Simulation summary

tetragonal In₂La₃Zn [P4/mmm]; r2SCAN; convex hull distance ΔE_hull 16 meV/atom; cohesive energy per atom 3.55 eV per atom; DOS at the Fermi level 0.70 per eV per atom; γ_bare 9.90 mJ/(mol K²); mass density 6.69 g cm⁻³
Nb3V2CN4 [P3m1]; PBEsol+DMFT; Sommerfeld coefficient γ 10.86 mJ/(mol K²)
tetragonal ordered SnTe₀.₈Se₀.₂ [I4/mmm]; r2SCAN+rVV10; convex hull distance ΔE_hull 24 meV/atom; cohesive energy per atom 3.30 eV per atom; DOS at the Fermi level 0.02 per eV per atom; γ_bare 0.10 mJ/(mol K²); mass density 6.38 g cm⁻³; formation energy with SOC -0.286 eV per atom
cubic Al₁₆Pd₇Sc₆ [Fm-3m]; r2SCAN; isobaric heat capacity at 300 K 679 J/(mol K); specific heat (300 K) 0.470 J/(g K); electronic contribution to the heat capacity 12 J/(mol K)
tetragonal MoSi₂Ta₂ [P4/mbm]; PBEsol+DMFT; Sommerfeld coefficient γ 7.540 mJ/(mol K²)
orthorhombic Ag₃Y₂Zn [Pmm2]; r2SCAN; convex hull distance ΔE_hull 47 meV/atom; cohesive energy per atom 3.36 eV per atom; DOS at the Fermi level 0.66 per eV per atom; γ_bare 9.36 mJ/(mol K²); mass density 7.31 g cm⁻³
orthorhombic MgRh₅Zr₆ [Immm]; r2SCAN; convex hull distance ΔE_hull 84 meV/atom; cohesive energy per atom 5.90 eV per atom; DOS at the Fermi level 0.65 per eV per atom; γ_bare 18.2 mJ/(mol K²); mass density 8.22 g cm⁻³
rhombohedral AuMg₄PtRh₂ [R-3m], (0001) in-plane biaxial strain of +1%; PBEsol+DMFT; Sommerfeld coefficient γ 3.192 mJ/(mol K²)